First-principles data

Calculations on As<sub>2</sub>P<sub>4</sub>PbSn<sub>2</sub>Zn<sub>3</sub> (space group No. 24) with GGA-PBE yield a unit cell volume of 1183 Å³, a number of atoms in the cell of 48 and a volume per atom of 24.65 Å³.
Calculations on Ti2IrGe5 (space group C222) with TM yield a volume of the unit cell of 241.8 Å³ and a number of formula units Z of 2.
With GGA-PBEsol, we obtain for GaIr<sub>3</sub>La<sub>2</sub>Si<sub>4</sub> (space group No. 115) a unit cell volume (10 atoms) of 176.5 Å³.
With r²SCAN, we obtain for BeO<sub>4</sub>Rh<sub>2</sub> (space group No. 62) a cell volume of 270.8 Å³, a number of atoms in the cell of 28 and a volume per atom of 9.670 Å³.
Calculations on Ag<sub>2</sub>HIO (space group No. 62) with SevenNet-l3i5 (machine-learned potential) yield a cell volume V (Z = 4) of 481.3 Å³ and a volume per atom of 24.06 Å³.
With SevenNet-l3i5 (machine-learned potential), we obtain for calcium iridate (space group No. 63) a unit cell volume (Z = 4) of 233.4 Å³.
Calculations on Al3P2Sb (space group I-4m2) with PET-OMat-S+D3(BJ) (machine-learned potential) yield a cell volume V of 274.7 Å³ and a number of atoms in the cell of 12.
Calculations on Ba2LaSbO6 (space group R-3) with vdW-DF yield a conventional cell volume (hexagonal axes, Z = 3) of 522.4 Å³.
Calculations on vanadium(III) oxyfluoride (space group No. 92) with MACE-MPA-0 (machine-learned potential) yield a cell volume V of 138.0 Å³ and a number of formula units Z of 4.
With MACE-MPA-0 (machine-learned potential), we obtain for AuCa<sub>2</sub>Cu (space group No. 123) a cell volume (Z = 1) of 93.85 Å³ and a volume per atom of 23.46 Å³.
Calculations on BaFeSi (space group No. 194) with r²SCAN yield a volume of the unit cell (6 atoms) of 158.4 Å³.
With PW91, we obtain for B20 cobalt monogermanide a cell volume V (Z = 4) of 100.9 Å³ and a volume per atom of 12.61 Å³.